[r²SCAN] Mn3Pt7 (C2/m): V/N = 15 Å^3/atom
[DD-RSH-CAM with spin-orbit coupling] InAlSb2 (P-4m2): calculated Eg^dir − Eg (DD-RSH-CAM) = 0.00 eV
[r²SCAN] NbVC2 (R-3m): CIE 1976 lightness = 73, a* = 0.00, CIELAB b* = -2, CIELAB chroma C* = 2
[GGA-PBEsol] PdNi2AgIn2 (Cmmm): lowest optical phonon frequency at Γ (imaginary shown as negative) = 30.05 cm^-1
[HSE] zircon-type calcium chromate: calculated band gap Eg = 3.7 eV
[r²SCAN+rVV10 with HSE06 band edges] SrMnO3 (111) on a rhombohedral Al2O3 (01-12) substrate: VBO (SrMnO3 relative to Al2O3) = 1.28 eV, CBO (SrMnO3 relative to Al2O3) = -4.96 eV
[r²SCAN] CeAm4N5 (R-3m): plasma energy ħω_p = 1.65 eV, rms Fermi velocity ⟨v_F²⟩^(1/2) = 1.27 ×10⁵ m/s, interconnect figure of merit ρλ = 27.8 ×10⁻¹⁶ Ω m², smallest intraband plasma frequency = 0.03 eV, plasma frequency along the direction where it is highest = 2.02 eV, ρ0λ along the best axis = 18.5 ×10⁻¹⁶ Ω m²
[r²SCAN] BaTi2F10 (C2/c): effective mass of holes in the [10−1] direction = 15 m_0